DFT results

[r2SCAN meta-GGA] Mg4HfZrFe2Rh8 (I4/mmm) (remark: doubtful: it includes the strain energy of another functional's geometry): energy of mixing ΔE_mix (reference states: Mg2ZrFeRh4 and Mg2HfFeRh4, both in space group P4/mmm) = 0.276 meV/atom
[RPBE] La2GeSi3 (Imm2), (001) surface: RPBE adsorption energy of N = -0.45 eV
[r2SCAN+rVV10 with HSE06 band edges] ordered AgGaTe0.5Se1.5 (C2, monoclinic), antisite Se on the Te sublattice, defect formation energy minimized over growth conditions: formation energy in the 0 charge state with the Fermi level at the valence band maximum = -0.04 eV
[r2SCAN with HSE06 band edges] zinc blende SiC, Zr at the Si position, defect formation energy minimized over growth conditions: defect formation enthalpy with the Fermi energy at midgap = 3.51 eV
[r2SCAN meta-GGA] Rh2Pt9Cu (P4/mmm, tetragonal): Bader volume averaged over Rh sites = 13.3 Å^3, Bader volume averaged over Pt sites = 15.6 Å^3, Bader volume averaged over Cu sites = 9.9 Å^3
[r2SCAN meta-GGA] Ta6VRu (I4/mmm, tetragonal), W at the vanadium position, 1 of 4 replaced: near-Fermi-level density of states (DOS, window half-width ≈ 0.4 eV) = 0.871 states/eV per atom
[r2SCAN meta-GGA] Sc3Ru2RhAl3 (P-62m, hexagonal): shortest Rh–Al distance = 2.55 angstrom, shortest Ru–Al distance = 2.58 angstrom, shortest Sc–Rh distance = 2.78 angstrom
[an independent-particle absorption spectrum (r2SCAN+rVV10, shifted to HSE06's gap)] W15Te6Se10S14 (P-6, hexagonal), gap: HSE06, wavelength: 589, thickness: 500: calculated absorption onset relative to the band gap = 0.14 eV, n(589 nm) = 4.04, 589 nm birefringence = 1.198
[r2SCAN meta-GGA] Ni4Au (C2/m), on the lattice of Pt4Au: calculated band gap = 0.00 eV
[r2SCAN+SOC] YNi3 (R-3m, rhombohedral): spin magnetization μ₀M = 0.14 T; vs experiment: saturation moment per atom 0.03 μB (magnetic measurement)
[r2SCAN shifted to the HSE06 gap] PbMgF4 (Cmc21): n(0) = 1.66, electronic dielectric constant = 2.75, n(589 nm) = 1.68, static electronic birefringence = 0.027, 589 nm birefringence = 0.028, Abbe number = 46
[r2SCAN meta-GGA] LaAu2Zn5 (Immm): elastic constant C11 = 99.5 GPa, elastic constant C12 = 74.3 GPa, elastic constant C13 = 86.8 GPa, elastic constant C22 = 126 GPa, elastic constant C23 = 70.4 GPa, elastic constant C33 = 136 GPa
[r2SCAN meta-GGA] Ag3BiSe4 (C2/m): formation energy per atom = -0.19 eV/atom
[r2SCAN with HSE06 band edges] Y3Al5O12 garnet, Zr at the Y position: ZPL position for hole capture by a center of charge 0 = 4.98 eV, lattice relaxation energy for hole capture by the 0 charge state = 0.95 eV, mean phonon energy E_ph for capture of a hole by the 0 charge state = 73 meV, Huang–Rhys factor (lower bound) for hole capture in the 0 charge state = 13.0, classical nonradiative hole-trapping barrier (defect charge 0 before capture) = 4.26 eV, luminescence band maximum for radiative capture of a hole by the defect with charge 0 = 4.02 eV
[r2SCAN+rVV10] Au3(AsF6)2F6 (P2_1/c, monoclinic): energy separation to the next valence band of the same spin = 0.55 eV
[r2SCAN meta-GGA] Ca4SbPO (I4mm, tetragonal): highest lattice vibrational frequency = 462 cm⁻¹, highest LO phonon frequency at Γ = 436 cm⁻¹, average phonon frequency ⟨ω⟩ = 196 cm⁻¹, Debye temperature θ_D from the average phonon frequency = 376 K, maximum phonon gap width Δω_max = 8 cm⁻¹, zero-point energy = 36.4 meV/atom
[AFQMC] MgTlF3 (Pm-3m): volume per atom = 13.7 Å³/atom
[r2SCAN meta-GGA] La(SeO3)F (P21/c): Bader volume averaged over La sites = 18.1 Å^3, Bader volume averaged over Se sites = 14.6 Å^3, Bader volume averaged over O sites = 15.2 Å^3, Bader volume averaged over F sites = 14.2 Å^3
[r2SCAN+SOC] ScCoNiSn (F-43m, cubic): spin magnetization μ₀M = 0.38 T
[PBEsol+SOC] LaIr3B2 (P6/mmm): electron-phonon coupling strength = 0.69, relative contribution of the three lowest phonon branches to λ = 62 %, superconducting transition temperature = 2.8 K, anisotropic T_c = 3.7 K, Tc (McMillan) = 3.3 K, superconducting transition temperature from the Allen–Dynes formula = 3.4 K; vs experiment: superconducting temperature 1.65 K (CaCu5 type (hP6))
[r2SCAN meta-GGA] CaY2Ni9 (R3m, rhombohedral): Ca 3d PDOS at E_F (states/eV/Ca atom) = 0.20, Y 4d PDOS at E_F (states/eV/Y atom) = 0.41, Ni 3d PDOS at E_F (states/eV/Ni atom) = 0.67
[Boltzmann equation in r2SCAN+rVV10] CuPt-ordered Ga0.5Al0.5As: fraction of the phonon thermal conductivity carried by interband tunneling at 300 K (r2SCAN BTE) = 0.15 %, ratio of maximum to minimum directional lattice thermal conductivity at 300 K from the Boltzmann transport equation with the r2SCAN functional = 1.17, r2SCAN BTE phonon thermal conductivity κ_ph in the direction of poorest heat conduction at 300 K = 39.65 W/m·K, r2SCAN+vdW average phonon linewidth-to-frequency ratio at 300 K = 0.3 %, average κ_L at 300 K (BTE, r2SCAN) = 44.01 W/m·K; vs experiment: Ga0.5Al0.5As (alloy, F-43m): thermal conductivity 11 W/(m K) (alloy)
[r2SCAN+rVV10 shifted to the HSE06 gap] RaSn2Cl6 (C2/m, monoclinic): RI at 589 nm (vibration direction 14° from a) = 1.99, refractive index (589 nm, 37° from c) = 2.04, b-axis refractive index at 589 nm = 2.18
[r2SCAN meta-GGA] CoIn2Sn (Cmcm): shortest Co–Sn distance = 2.49 angstrom, shortest Co–In distance = 2.68 angstrom